Simulation summary

- triclinic C8H12FNO4S (P-1): r²SCAN+rVV10 E_hull 254 meV per atom, atomization energy per atom 4.50 eV per atom, calculated density 1.65 g/cc
- triclinic Ge2ClF4 (P1): r2SCAN E_hull 45 meV per atom, atomization energy per atom 3.82 eV per atom, calculated density 3.24 g/cc
- hexagonal WO3 (P6/mmm): r2SCAN E_hull 48 meV per atom, atomization energy per atom 6.39 eV per atom, calculated density 6.45 g/cc, spin-orbit-corrected formation energy per atom -2.251 eV per atom; vs experiment: WO3 (P21/c): cohesive energy = 2439.8 kJ/mol (enthalpy of atomisation at 298.15 K); WO3 (monoclinic, P21/c): density = 7.2 g/cm³; WO3 (yellow, P21/c): formation enthalpy = -840 kJ/mol (298 K)
- Sr3Cu (Cmcm): r²SCAN+rVV10 E_hull 66 meV per atom, atomization energy per atom 2.45 eV per atom, calculated density 3.34 g/cc